Q: What does r2SCAN give for tetragonal Al₄CuY₂Zn₃ (#115)?
A: The elastic tensor component C11 is 154 GPa, the elastic tensor component C12 is 42.1 GPa, the elastic tensor component C13 is 68.0 GPa, the elastic tensor component C33 is 137 GPa, the elastic tensor component C44 is 49.0 GPa and the elastic tensor component C66 is 52.9 GPa.

Task: estimate the r2SCAN result for Ti6Ga2O (Fm-3m).
Answer: elastic tensor component C11 184 GPa, elastic tensor component C12 127 GPa and elastic tensor component C44 99.9 GPa

Q: What does r2SCAN give for orthorhombic B₂HfTa (#38)?
A: The elastic tensor component C44 is 218 GPa, the elastic tensor component C55 is 213 GPa and the elastic tensor component C66 is 248 GPa.

Task: estimate the r²SCAN+rVV10 result for monoclinic AsGa₃SeTe₂ (#8).
Answer: elastic tensor component C44 30.3 GPa, elastic tensor component C55 27.5 GPa, elastic tensor component C66 18.3 GPa, elastic tensor component C15 -7.6 GPa, elastic tensor component C25 5.5 GPa and elastic tensor component C35 -11.9 GPa

Q: What does r²SCAN+U give for trigonal F₆Mg₂Mn (#162)?
A: The elastic tensor component C11 is 165 GPa, the elastic tensor component C12 is 73.4 GPa, the elastic tensor component C13 is 71.2 GPa, the elastic tensor component C33 is 111 GPa, the elastic tensor component C44 is 52.2 GPa and the elastic tensor component C15 is -6.4 GPa.

Task: estimate the r²SCAN+rVV10 result for monoclinic CrNbSe₅ (#11).
Answer: elastic tensor component C11 63.2 GPa, elastic tensor component C12 31.5 GPa, elastic tensor component C13 15.2 GPa, elastic tensor component C22 115 GPa, elastic tensor component C23 20.1 GPa and elastic tensor component C33 96.1 GPa

Q: What does r2SCAN give for orthorhombic CoIr₄Rh (#59)?
A: The elastic tensor component C44 is 144 GPa, the elastic tensor component C55 is 232 GPa and the elastic tensor component C66 is 233 GPa.

Q: What does r2SCAN give for CaCoPdSi2 (I-4m2)?
A: The elastic tensor component C11 is 193 GPa, the elastic tensor component C12 is 53.1 GPa, the elastic tensor component C13 is 76.0 GPa, the elastic tensor component C33 is 192 GPa, the elastic tensor component C44 is 73.2 GPa and the elastic tensor component C66 is 66.3 GPa.

Task: estimate the r2SCAN result for Ir2In2Ga (Immm).
Answer: elastic tensor component C11 253 GPa, elastic tensor component C12 127 GPa, elastic tensor component C13 122 GPa, elastic tensor component C22 331 GPa, elastic tensor component C23 98.3 GPa and elastic tensor component C33 189 GPa

Q: What does r2SCAN give for tetragonal GaMgRh (#107)?
A: The elastic tensor component C11 is 162 GPa, the elastic tensor component C12 is 111 GPa, the elastic tensor component C13 is 72.7 GPa, the elastic tensor component C33 is 110 GPa, the elastic tensor component C44 is 86.6 GPa and the elastic tensor component C66 is 66.7 GPa.

Q: What does r2SCAN give for tetragonal magnesium acetylide (MgC₂) (#136)?
A: The elastic tensor component C11 is 136 GPa, the elastic tensor component C12 is 118 GPa, the elastic tensor component C13 is 38.7 GPa, the elastic tensor component C33 is 115 GPa, the elastic tensor component C44 is 16.5 GPa and the elastic tensor component C66 is 101 GPa.

Task: estimate the r2SCAN result for tetragonal Al₅CoNi₄ (#123).
Answer: elastic tensor component C11 243 GPa, elastic tensor component C12 147 GPa, elastic tensor component C13 141 GPa, elastic tensor component C33 253 GPa, elastic tensor component C44 138 GPa and elastic tensor component C66 140 GPa

Task: estimate the r²SCAN+rVV10 result for Ba3GeS5 (Pnma).
Answer: elastic tensor component C44 21.2 GPa, elastic tensor component C55 20.8 GPa and elastic tensor component C66 21.6 GPa

Q: What does r2SCAN give for tetragonal BaIrMnP₂ (#119)?
A: The elastic tensor component C11 is 133 GPa, the elastic tensor component C12 is 18.7 GPa, the elastic tensor component C13 is 60.9 GPa, the elastic tensor component C33 is 111 GPa, the elastic tensor component C44 is 38.5 GPa and the elastic tensor component C66 is 35.8 GPa.

Q: What does r2SCAN give for orthorhombic CaSb₄V₃ (#69)?
A: The elastic tensor component C11 is 130 GPa, the elastic tensor component C12 is 21.3 GPa, the elastic tensor component C13 is 23.3 GPa, the elastic tensor component C22 is 111 GPa, the elastic tensor component C23 is 29.2 GPa and the elastic tensor component C33 is 115 GPa.

Task: estimate the r2SCAN result for monoclinic KNdO₈S₂ (#14).
Answer: elastic tensor component C44 30.9 GPa, elastic tensor component C55 27.0 GPa, elastic tensor component C66 22.6 GPa, elastic tensor component C15 0.8 GPa, elastic tensor component C25 -1.2 GPa and elastic tensor component C35 8.4 GPa

Task: estimate the r2SCAN result for DyNi2B2 (C2/c).
Answer: elastic tensor component C46 -19.1 GPa

Task: estimate the r2SCAN result for orthorhombic As₄La₂Rh₄Sr (#47).
Answer: elastic tensor component C11 146 GPa, elastic tensor component C12 58.7 GPa, elastic tensor component C13 61.8 GPa, elastic tensor component C22 180 GPa, elastic tensor component C23 90.4 GPa and elastic tensor component C33 192 GPa

Task: estimate the r2SCAN result for CuInHfS3 (P21/m).
Answer: elastic tensor component C44 29.8 GPa, elastic tensor component C55 19.7 GPa, elastic tensor component C66 15.5 GPa, elastic tensor component C15 -0.2 GPa, elastic tensor component C25 0.3 GPa and elastic tensor component C35 24.1 GPa

Q: What does r2SCAN give for hexagonal MgPRh (#189)?
A: The elastic tensor component C11 is 272 GPa, the elastic tensor component C12 is 93.6 GPa, the elastic tensor component C13 is 95.0 GPa, the elastic tensor component C33 is 245 GPa and the elastic tensor component C44 is 51.4 GPa.

Q: What does r2SCAN give for monoclinic N₂NbO₂Ta (#12)?
A: The elastic tensor component C46 is -4.2 GPa.

Task: estimate the r2SCAN result for monoclinic IrLa₂Zn₂ (#12).
Answer: elastic tensor component C11 78.2 GPa, elastic tensor component C12 50.7 GPa, elastic tensor component C13 42.6 GPa, elastic tensor component C22 97.0 GPa, elastic tensor component C23 53.2 GPa and elastic tensor component C33 85.7 GPa

Task: estimate the r2SCAN result for cubic InLaMgSr (#216).
Answer: elastic tensor component C11 49.7 GPa, elastic tensor component C12 27.7 GPa and elastic tensor component C44 32.4 GPa

Q: What does r²SCAN+rVV10 give for orthorhombic palladium diselenide (PdSe₂) (#64) (remark: elastically unstable)?
A: The elastic tensor component C11 is 133 GPa, the elastic tensor component C12 is 57.5 GPa, the elastic tensor component C13 is 34.0 GPa, the elastic tensor component C22 is 115 GPa, the elastic tensor component C23 is 27.2 GPa and the elastic tensor component C33 is 42.6 GPa.